DFT results

compound & method & cell volume V [Å³] & number of atoms in the cell \\
\hline
alpha-copper(II) orthovanadate & r²SCAN+U+rVV10 & 152.0 & 13 \\